Crystal & Space group & System & Functional & Remark & Result \\
\hline
HfTi5N6 & C2/m & - & r²SCAN+rVV10 & - & equilibrium crystal shape (ECS) elongation 1; degree of flatness of the equilibrium particle shape 1; average surface energy of the equilibrium crystal shape 1.805 J/m2; E_f of a 5 nm nanoparticle -1.835 eV atom⁻¹; sphericity of the equilibrium crystal shape 0.81 \\
BaEr2CuO5 & Pnma & on the r2SCAN structure & PBEsol+U & on the structure from r²SCAN & clamped-ion dielectric permittivity ε(∞) 5.17 \\
rhombohedral ScFe₆Ge₄ & R3̄m, No. 166 & Al dopant on a Ge site (AlGe) (10-fold site), substituted fraction x = 1/16 & DFT (r2SCAN) & not the ground state & a-axis length 5.088 Å; cell length c 20.17 Å; average distance from the impurity site to the 10 nearest atoms 2.584 Å; ΔV/V (per-atom volumes) -0.043 % \\
orthorhombic BaTiO₃ (barium titanate) & C222₁, No. 20 & holes & HSE06 + spin-orbit coupling & - & maximum power factor divided by relaxation time at 300 K 7.9 ×10¹⁰ W/(m K² s); maximum power factor divided by relaxation time at 600 K 20 ×10¹⁰ W/(m K² s); maximum power factor divided by relaxation time at 900 K 27 ×10¹⁰ W/(m K² s) \\